Calculated properties

AuSn2 (Fm-3m, No. 225); DFT-r2SCAN; conventional cell volume: 303.8 Å³; number of atoms in the cell: 12; volume per atom: 25.32 Å³
BiSe2 (bismuth diselenide) (P-1, No. 2); PET-MAD-S 1.6+D3(BJ) (machine-learned potential); volume of the unit cell: 176.1 Å³; number of atoms in the cell: 6
CoSn-type RhPb; DFT-r2SCAN; unit cell volume: 125.8 Å³; number of formula units Z: 3
CoCuAlAs (Pmn21, No. 31); DFT-PBE; volume of the conventional unit cell: 111.7 Å³; number of atoms in the cell: 8
Pd3TlBiS2 (R-3m, No. 166); DFT-r2SCAN; unit cell volume (hexagonal axes): 429.9 Å³; number of atoms in the cell: 21
AgCu2Al6 (P2/m, No. 10); PET-OMAD-S (machine-learned potential); cell volume V: 152.2 Å³; number of formula units Z: 1; volume per atom: 16.92 Å³
Sr2HfZrS2O4 (I4/m); MACE-MPA-0 (machine-learned potential); cell volume: 341.6 Å³; number of formula units Z: 2
MgCdZn2Te4 (P-42m, No. 111); DFT-r2SCAN; unit-cell volume: 251.7 Å³; number of formula units Z: 1